{"compound": "HfZr2Co intermetallic", "space_group": "Cmcm", "method": "DFT (r2SCAN)", "quadrupole coupling size (Zr) [MHz]": 21.1, "highest NQR line (Zr) [MHz]": 6.33, "field gradient Vzz (Co) [×10²¹ V/m²]": 7.66, "field gradient's asymmetry (Co)": 0.08, "quadrupole coupling size (Co) [MHz]": 77.8, "highest NQR line (Co) [MHz]": 16.7}
{"compound": "lanthanum tungsten oxide La6WO12", "space_group": "R-3", "system": "neutral vacancy on the lanthanum sublattice, La-rich limit", "method": "DFT (r2SCAN)", "defect formation energy [eV]": 12.20}
{"compound": "Ca2PdAuAl4 intermetallic", "space_group": "Amm2", "method": "DFT (r2SCAN)", "bulk modulus [GPa]": 63}
{"compound": "ScPtCd intermetallic", "space_group": "P-62m", "method": "DFT (r2SCAN)", "energy of formation [eV per atom]": -0.82}
{"compound": "LiCa4B3N6", "space_group": "Im-3m", "method": "DFT (r2SCAN)", "isochoric specific heat at 298 K [J/(g K)]": 0.880}
{"compound": "strontium titanium nitride SrTiN2", "space_group": "P4/nmm", "system": "electrons as charge carriers", "method": "HSE06 + spin-orbit coupling", "Seebeck coefficient at 600 K (doping 1e+18 per cm³) [μV/K]": -528, "Seebeck coefficient at 600 K (doping 1e+19 per cm³) [μV/K]": -330, "Seebeck coefficient at 600 K (doping 1e+20 per cm³) [μV/K]": -136}
{"compound": "calcium cobalt silicide CaCoSi2", "space_group": "P21/m", "method": "DFT (r2SCAN)", "interband ε2 (0.5 eV)": 22, "interband ε2 (0.75 eV)": 21, "interband ε2 (1 eV)": 20, "interband ε2 (1.25 eV)": 22, "interband ε2 (1.5 eV)": 21, "interband ε2 (2 eV)": 16}
{"compound": "neptunium (Np)", "space_group": "P4/nmm", "system": "ε_biax = +1.2% in the (001) plane", "method": "DFT (r2SCAN)", "remark": "without LO-TO splitting", "top optical phonon [cm⁻¹]": 139}
{"compound": "Ag3ScZrTe5", "space_group": "P-1", "method": "r2SCAN+rVV10", "density [g/cm³]": 6.82, "energy above competing phases [meV/atom]": 22, "cohesive energy [eV/atom]": 3.91}
{"compound": "TlBiSi2O6", "space_group": "P-1", "method": "DFT (r2SCAN)", "density [g/cm³]": 5.96, "cohesive energy [eV/atom]": 5.31}
{"compound": "L1₂-ordered Pt3Ag", "system": "ε_[111] = +0.75%, uniaxial", "method": "M11-L", "mean Fermi velocity [10⁵ m/s]": 4.326}
{"compound": "Ta6W intermetallic", "space_group": "R-3", "method": "PET-OMAD-S (machine-learned potential)", "elastic constant C44 [GPa]": 28.03, "Poisson's ratio (Hill average)": 0.426, "longitudinal speed of sound in a polycrystal [km/s]": 3.604, "transverse speed of sound in a polycrystal [km/s]": 1.291, "elastic Debye temperature [K]": 168.7}
{"compound": "hafnium platinum arsenide HfPt5As", "space_group": "P4/mmm", "method": "DFT (r2SCAN)", "remark": "metallic, and in good metals electrons carry most of the heat", "bulk over shear modulus": 3.77, "longitudinal sound speed [km/s]": 3.97, "transverse sound speed [km/s]": 1.76, "mean sound speed [km/s]": 1.98, "Debye temperature [K]": 232, "minimum lattice thermal conductivity [W/(m K)]": 0.64}
{"compound": "zirconium oxide Zr6O", "space_group": "P-31m", "method": "DFT (r2SCAN)", "width of hyperbolic range [eV]": 0.00, "mean interband ε2 from 800 to 2500 nm": 40}
{"compound": "HoTl(100) (Pm-3m)/TiN(100) (Fm-3m) stack", "method": "r2SCAN+rVV10", "work of separation [J/m²]": 2.14, "shortest distance across [Å]": 2.33, "contact potential [eV]": 0.65}
{"compound": "magnesium aluminum boride Mg2AlB6", "space_group": "Pbam", "method": "DFT (r2SCAN)", "electrons per atom (filled shells, Al 3p)": 1.7, "band centre from the Fermi level (filled shells, Al 3p) [eV]": -6.86, "electrons per atom (filled shells, B 2p)": 2.8, "band centre from the Fermi level (filled shells, B 2p) [eV]": -4.24}
{"compound": "BaLa4Si3O13", "space_group": "P63", "method": "DFT (r2SCAN)", "field gradient Vzz (Ba) [×10²¹ V/m²]": -7.89, "field gradient's asymmetry (Ba)": 0.00, "quadrupole coupling size (Ba) [MHz]": 45.0, "highest NQR line (Ba) [MHz]": 22.5, "field gradient Vzz (Si) [×10²¹ V/m²]": 0.80, "field gradient's asymmetry (Si)": 0.77}
{"compound": "Ca2VMnO7", "space_group": "Cm", "system": "neutral O vacancy (site 5 of 5), 33-atom cell", "method": "r2SCAN+rVV10", "net spin moment of the cell [μB]": 8, "largest spin moment on one atom [μB]": 2.383}
{"compound": "RbNaSnF6", "space_group": "Pbcn", "method": "DFT (r2SCAN)", "energy above hull [meV/atom]": 1, "cohesive energy [eV/atom]": 4.12, "density [g/cm³]": 3.92, "formation energy with spin-orbit coupling [eV/atom]": -2.965}
{"compound": "aluminum diboride (AlB2)", "space_group": "P6/mmm", "system": "ε_[11-20] = +1.2%, uniaxial", "method": "DFT-PBEsol", "lowest optical phonon at the zone centre (negative if imaginary) [cm⁻¹]": 285.1}
{"compound": "calcium rhodium zinc boride CaRh2Zn2B", "space_group": "P4/mmm", "method": "DFT (r2SCAN)", "states at the Fermi level [per eV per atom]": 0.35}
{"compound": "Ni(100) (Fm-3m)/ZrO2(100) (Pca21) stack", "method": "r2SCAN+rVV10", "shortest distance across [Å]": 1.96, "interface dipole [eV]": 0.56}
{"compound": "YMg8Ni4 intermetallic", "space_group": "I4/mmm", "method": "DFT (r2SCAN)", "interband ε2 (3 eV)": 9.5, "interband ε2 (5 eV)": 4.3}
{"compound": "platinum vanadium oxide PtVO4", "space_group": "I41md", "method": "r2SCAN shifted to the HSE06 gap", "refractive index at long wavelengths": 2.89, "electronic permittivity": 8.36, "refractive index at 589 nm": 3.24, "birefringence at long wavelengths": 0.173, "birefringence at 589 nm": 0.179, "onset of direct absorption at 1 per μm [eV]": 2.48}